Simulation summary

PET-OMat-S (machine-learned potential) gives orthorhombic MgY₂NiCd in Cmmm, No. 65 a volume of the conventional unit cell (Z = 4) of 468.8 Å³ and a volume per atom of 23.44 Å³. DFT-r2SCAN gives CeB12 in Fm-3m a unit cell volume of 428.0 Å³ and a number of atoms in the cell of 52. DFT-PBEsol predicts that monoclinic LaCuS₂ in P2₁/c, No. 14 has a unit cell volume (16 atoms) of 316.9 Å³. DFT-r2SCAN gives MoRu3 in P-6m2 a volume of the unit cell of 56.08 Å³ and a number of atoms in the cell of 4. DFT-r2SCAN gives monoclinic Cd₃TeO₆ (tricadmium tellurate) in P2₁/c, No. 14 a conventional cell volume of 251.0 Å³ and a number of atoms in the cell of 20. r2SCAN+rVV10 predicts that ScCo2Si2 in I4/mmm has a unit cell volume of 133.1 Å³, a number of atoms in the cell of 10 and a volume per atom of 13.31 Å³. DFT-r2SCAN gives Cd2P3I in C2/c a volume of the unit cell of 581.7 Å³, a number of formula units Z of 4 and a volume per atom of 24.24 Å³. DFT-r2SCAN gives monoclinic Ba₅Nb₂O₁₀ in Pm, No. 6 a unit cell volume (17 atoms) of 292.4 Å³ and a volume per atom of 17.20 Å³. MACE-MPA-0 (machine-learned potential) gives orthorhombic Zr₃N₂O₃ in Cmc2₁, No. 36 a unit cell volume of 473.7 Å³ and a number of atoms in the cell of 32. DFT-r2SCAN predicts that monoclinic ScSe₂ in C2/m, No. 12 has a cell volume V (12 atoms) of 294.3 Å³. DFT-r2SCAN gives cubic Na₂O (sodium monoxide) in Pn-3m, No. 224 a volume of the conventional unit cell (6 atoms) of 124.0 Å³ and a volume per atom of 20.67 Å³. MACE-MPA-0 (machine-learned potential) predicts that cubic NiCu₂Pt in F-43m, No. 216 has a cell volume V of 205.6 Å³ and a number of formula units Z of 4. r2SCAN+rVV10 predicts that cubic TiNi₅ in F-43m, No. 216 has a volume of the unit cell (24 atoms) of 271.2 Å³. DFT-r2SCAN predicts that tetragonal CuIn₂AsS₂ in I-4m2, No. 119 has a conventional cell volume (Z = 2) of 282.5 Å³. r2SCAN+rVV10 gives orthorhombic K₃CrTe₂ in Ibam, No. 72 a unit-cell volume (Z = 4) of 848.9 Å³. MACE-MPA-0 (machine-learned potential) gives tetragonal LaAgSb₂ in P4/nmm, No. 129 a unit cell volume (Z = 2) of 217.0 Å³.